Zr2Co3Al (P63/mmc) by EAM (force field) => volume of the unit cell (Z = 2) 180.9 Å³
AlV2O4 (Imma) by r²SCAN+U => volume of the unit cell (28 atoms) 276.6 Å³, volume per atom 9.880 Å³